Formula & Space group & System & Functional & Remark & Result \\
\hline
tetragonal Pd$_5$ZnSb & No. 123 & - & PET-OMAD-S (machine-learned potential) & - & formation energy per atom -0.40 eV atom⁻¹ \\
amorphous SiC$_{2.226}$ (2.924 g/cc) & - & - & r²SCAN+rVV10 & a learned potential made the glass & E 318 GPa; average distance between bonded atoms 1.769 Å; E$_{form}$ 0.482 eV atom⁻¹; pressure (p) 3.6 GPa \\
tetragonal BaCoIrGe$_2$ & No. 119 & - & r2SCAN meta-GGA & - & formation energy per atom -0.50 eV atom⁻¹ \\
monoclinic Y$_2$ScIn & No. 11 & - & r2SCAN meta-GGA & - & plasma frequency 1.37 eV; rms Fermi velocity ⟨v_F²⟩^(1/2) 1.79 ×10⁵ m/s; ρ$_0$ × λ 50.9 ×10⁻¹⁶ Ω m²; minimum plasma frequency 1.08 eV; ħω_p (max) 1.49 eV; ρ$_{0λ}$ along the best axis 42.2 ×10⁻¹⁶ Ω m² \\
orthorhombic BaCaSn & No. 62 & electrons as charge carriers & HSE06 with spin–orbit coupling & - & thermopower S with 1e+18 carriers/cm³ at 900 K -244 uV/K; thermopower S with 1e+19 carriers/cm³ at 900 K -313 uV/K; thermopower S with 1e+20 carriers/cm³ at 900 K -176 uV/K; thermopower S with 1e+21 carriers/cm³ at 900 K -88 uV/K \\
monoclinic C$_{10}$H$_{16}$O$_4$ & No. 4 & - & r²SCAN+rVV10 & - & d$_{NN}$(H–O) 0.98 Å; d$_{NN}$(C–H) 1.09 Å; d$_{NN}$(C–O) 1.22 Å \\
monoclinic Li$_3$Ca$_2$PaS$_6$ & No. 12 & - & r2SCAN meta-GGA & - & distance to the convex hull 0.0 meV/atom; E$_{coh}$ per atom 4.70 eV atom⁻¹; ρ 3.47 g/cc; formation energy with SOC -1.955 eV atom⁻¹ \\
hexagonal GdCuO$_2$ & No. 194 & - & r2SCAN meta-GGA & - & V$_{zz}$ at the Gd nucleus 25.0 ×10²¹ V/m²; EFG asymmetry parameter η at the Gd site 0.00; abs(C$_Q$) for Gd 767 MHz; highest NQR transition frequency for Gd 383 MHz; V$_{zz}$ at the Cu nucleus -9.10 ×10²¹ V/m²; EFG asymmetry parameter η at the Cu site 0.00 \\